DFT results

DFT-r2SCAN predicts that Hf7ZrO16 in P1 (remark: signs depend on the cell's orientation) has a Pockels coefficient (r53) of -1.34 pm/V, a Pockels coefficient (r43) of 1.33 pm/V, a Pockels coefficient (r11) of 0.63 pm/V, a Pockels coefficient (r22) of -0.62 pm/V, a Pockels coefficient (r33) of 0.14 pm/V and a Pockels coefficient (r23) of -0.13 pm/V. DFT-HSE06 predicts that hexagonal SrNiO3 in P63/mmc (at 6 GPa) has an onset of strong absorption (10 per μm) of 3.490 eV, a reflectance at 589 nm of 18.86 %, a refractive index at 589 nm of 2.535, an extinction coefficient at 589 nm of 0.000, a refractive index at 193 nm of 1.236 and an extinction coefficient at 193 nm of 1.234. DFT-r2SCAN gives Sc3IrGa2AlGe2 in Amm2 a states at the Fermi level per eV per atom of its element (Ge 4p) of 0.062. HSE12 predicts that a (010)-oriented CsCNSe surface in Pnma (9.5 Å thick film) has a surface electron affinity of 0.93 eV. DFT-r2SCAN gives Li6HfZr2N6 in P-31m a field gradient Vzz (Li) of 0.015 ×10²¹ V/m², a field gradient's asymmetry (Li) of 0.42, a quadrupole coupling size (Li) of 0.014 MHz, a highest NQR line (Li) of 0.007 MHz, a field gradient Vzz (Hf) of 5.14 ×10²¹ V/m² and a field gradient's asymmetry (Hf) of 0.00. r2SCAN-L gives a neutral vacant scandium site (Vac_Sc) (next to 1 Ga, 7 Ru and 6 Sc) in Sc4Ru3Ga in R-3m (relative to the pure elements, supercell of 32 atoms) (remark: doubtful: it includes the strain energy of another functional's geometry) a defect formation energy of 2.22 eV. DFT-HSE06 gives SrMg2P2 in I4/mmm (remark: without LO-TO splitting) a top optical phonon of 363 cm-1. DFT-r2SCAN predicts that MgSiO3 in Pm-3m has an energy of formation of -2.60 eV/atom. Measurements on MgSiO3 (enstatite, Pbca) find a formation enthalpy of -1547.8 kJ/mol, or -3.2084 eV/atom (298 K). HLE16 predicts that K2CuC2O6 in Fdd2 has a largest spin moment on one atom of 0.463 μB. r2SCAN+U gives MnGaAlO4 in Cmcm (absolute temperature 300 K) a median speed (heat carriers along the best direction) of 3.6 km/s and a median lifetime (heat carriers along the best direction) of 8.1 ps. HSE06 + spin-orbit coupling gives electron carriers in ZnAl2Te3Se in P1 a highest power factor over relaxation time (300 K) of 9.4 ×10¹⁰ W/(m K² s), a highest power factor over relaxation time (600 K) of 33 ×10¹⁰ W/(m K² s) and a highest power factor over relaxation time (900 K) of 63 ×10¹⁰ W/(m K² s). r2SCAN+rVV10 with HSE06 band edges predicts that a carbon dopant on an arsenic site (C_As) in CaAl2Si2-type BaMg2As2 in P-3m1 has a zero phonon line (electron capture at charge 0) of 1.11 eV, a relaxation energy (electron capture at charge 0) of 0.37 eV, a mean phonon energy (electron capture at charge 0) of 29 meV, a lower bound on the Huang Rhys factor (electron capture at charge 0) of 12.8, a classical barrier to nonradiative capture (electron capture at charge 0) of 0.38 eV and an emission peak if radiative (electron capture at charge 0) of 0.75 eV. r2SCAN+U+rVV10 predicts that RbPbCo2Br8 in R-3 has a states at the Fermi level of 0.61 per eV per atom. DFT-r2SCAN predicts that MgZn11Al in C2/m has a colour CIELAB (L*) of 92, a colour CIELAB (a*) of 0.00, a colour CIELAB (b*) of 0.00 and a colour CIELAB (C*) of 0.00. HSE06 + spin-orbit coupling gives p-type conduction in PbTi2O5 in Pmmn a highest power factor over relaxation time (300 K) of 10 ×10¹⁰ W/(m K² s), a highest power factor over relaxation time (600 K) of 22 ×10¹⁰ W/(m K² s) and a highest power factor over relaxation time (900 K) of 30 ×10¹⁰ W/(m K² s). DFT-r2SCAN gives Ag2CoTi2S6 in C2/m an electron density of states mass of 2.8 m_e, an effective density of conduction states at 300 K of 1.2e+20 per cm³, a distance to the next conduction band of its spin of 0.00 eV, a hole mass of 4.1 m_e, a hole density of states mass of 3.9 m_e and an effective density of valence states at 300 K of 1.9e+20 per cm³. r2SCAN + spin-orbit coupling predicts that Pt2TeSe3 in C2/m (remark: The undoped crystal's own electrons and holes change the coefficient by 10 μV/K or more up to 10²⁰ per cm³ at 300 K, up to 10²⁰ at 600 K and up to 10²¹ at 900 K, and the second set's often at heavier doping and lower temperature too. Those values, of which some even have their sign reversed, hang on the gap, and on giving electrons and holes the same relaxation time. r2SCAN usually makes a gap too narrow. HSE06 gives these bands a gap of 0.30 eV) has a undoped conductivity over relaxation time (third, 300 K) of 0.60 ×10¹⁸ per Ω m s, a undoped conductivity over relaxation time (third, 600 K) of 3.1 ×10¹⁸ per Ω m s and a undoped conductivity over relaxation time (third, 900 K) of 6.6 ×10¹⁸ per Ω m s. DFT-r2SCAN predicts that YAgHg2F8 in I422 has a distance to the next valence band of 0.01 eV. DFT-r2SCAN gives Sc5Ir6In in Immm a unscreened plasma energy of free electrons of 2.12 eV, a least unscreened plasma energy over polarisations of 2.03 eV, a lowest plasmon of 13.26 eV, a plasmonic quality −ε1/ε2 at 633 nm of 0.43, a sunlight absorbed by an opaque piece of 40 % and a daylight through a 10 nm film of 37 %. DFT-r2SCAN gives Ba9Sr4Ca2 in P-3m1 a cohesive energy of 1.98 eV/atom and a density of 3.03 g/cm³. DFT-HSE06 gives a neutral vacant iodine site (Vac_I) (site 2 of 2) in Rb4AuI2Cl in P2/m (periodic cell with 32 atoms) a theoretical widest gap near the Fermi level of 2.882 eV, a theoretical gap between filled and empty levels of 0.279 eV, a net spin moment of the cell of 1 μB and a largest spin moment on one atom of 0.022 μB. RPBE gives a (110)-oriented Pd2AgBi surface in Fm-3m an adsorption energy of OH by RPBE of 0.75 eV, an adsorption energy of OOH by RPBE of 4.05 eV and an adsorption energy of OH less that of OOH by RPBE of -3.31 eV. rev-vdW-DF2 predicts that TaW3Se7Te in P3m1 has a density of states within about 0.4 eV of the Fermi level of 0.263 states/eV per atom. r2SCAN+rVV10 predicts that MgGa2H2F6 in P-3m1 has an electrons per atom (filled shells, F 2p) of 5.7 and a band centre from the valence band top (filled shells, F 2p) of -2.06 eV.